DFT results

NaLuO2 in P63/mmc / PET-OMAD-S (machine-learned potential) / lowest zone-centre optic mode frequency (negative when imaginary) 49.85 1/cm
HfTi₃Si₂C₆ in P3m1 / r²SCAN / lowest zone-centre optic mode frequency (negative when imaginary) 38.62 1/cm